First-principles data

compound & symmetry & case & theory & remark & energy of formation [eV per atom] & experiment \\
\hline
β-SnSe & Cmcm & - & vdW-DF-cx & - & -0.4 & formation enthalpy -94.5 kJ/mol, or -0.49 eV/atom (β, 298 K) \\
orthorhombic TaZrCuSe$_{5}$ & Cmc2$_{1}$, No. 36 & - & r²SCAN+rVV10 & - & -1.0 & - \\
orthorhombic Ga$_{4}$NiY & Cmcm, No. 63 & - & r²SCAN & - & -0.6 & - \\
inverse perovskite InLa$_{3}$N & - & - & PBEsol & - & -0.9 & - \\
cubic cesium strontium chloride & - & - & PBEsol & - & -2.3 & - \\
tetragonal ordered LiBeSb$_{0.5}$As$_{0.5}$ & P-4m2, No. 115 & - & r²SCAN & - & -0.4 & - \\
NaIn & Fd-3m & - & r²SCAN & - & -0.3 & - \\
PdTeS & P-1 & - & r²SCAN+rVV10 & - & -0.2 & - \\
YIn7P8 & F-43m & - & r²SCAN & - & -0.5 & - \\
tetragonal InTl$_{2}$Sr & P4/mmm, No. 123 & - & r²SCAN & - & -0.3 & - \\
rhombohedral Al$_{4}$Cs$_{6}$O$_{9}$ & R-3m, No. 166 & - & r²SCAN & - & -2.5 & - \\
hexagonal InAuYb & P-62m, No. 189 & - & r²SCAN & - & -0.8 & - \\
tetragonal PbTlDySr & P4mm, No. 99 & - & r²SCAN & - & -0.5 & - \\
cubic MnSr$_{2}$GeO$_{6}$ & Fm-3m, No. 225 & - & r²SCAN & - & -2.5 & - \\
PbSO3 & R3m & - & r²SCAN & - & -1.3 & PbSO3 (phase not stated): formation enthalpy -669.9 kJ/mol (298 K) \\
orthorhombic InSr$_{2}$RbBr$_{6}$ & Pmn2$_{1}$, No. 31 & - & r²SCAN+rVV10 & - & -2.0 & - \\
tetragonal Ni$_{2}$CrB$_{4}$ & P4$_{2}$/mmc, No. 131 & - & r²SCAN & - & -0.3 & - \\
hexagonal Ga$_{3}$Hf$_{2}$Sc$_{3}$ & P6$_{3}$/mcm, No. 193 & spin polarization neglected & r²SCAN & - & -0.5 & - \\
orthorhombic SrBr$_{2}$O$_{4}$ & Fddd, No. 70 & - & r²SCAN & - & -0.8 & - \\
tetragonal barium tritelluride & P-42$_{1}$m, No. 113 & - & optB86b-vdW & - & -1.0 & - \\
Ba2TeCl3 & P1 & - & r²SCAN+rVV10 & - & -2.6 & - \\
SiTeS & Cc & - & r²SCAN+rVV10 & - & -0.4 & - \\
cubic Hf$_{3}$SiN$_{4}$ & Pm-3m, No. 221 & - & PBE & doubtful: it includes the strain energy of another functional's geometry & -1.3 & - \\
tetragonal CoFeTiSi & P4/nmm, No. 129 & - & r²SCAN & - & -0.6 & - \\
tetragonal MgHo$_{2}$Si$_{2}$ & P4/mbm, No. 127 & - & r²SCAN & - & -0.8 & - \\
hexagonal CrTi$_{2}$B$_{6}$ & P6/mmm, No. 191 & - & r²SCAN & - & -0.8 & - \\
tetragonal TaTlO$_{4}$ & I4$_{1}$/a, No. 88 & - & HSE06+D3 & - & -1.9 & - \\
rhombohedral Bi$_{2}$TlRbS$_{4}$ & R-3m, No. 166 & - & r²SCAN & - & -0.7 & - \\
HfCrB2 & Amm2 & - & r²SCAN & - & -0.6 & - \\
Hg3Te2I2 & I213 & - & r²SCAN+rVV10 & - & -0.3 & - \\
triclinic VZn$_{2}$BiO$_{6}$ & P-1, No. 2 & - & r²SCAN & - & -1.9 & - \\
tetragonal AlCuTi$_{2}$ & P4/mmm, No. 123 & - & PBE & - & -0.2 & - \\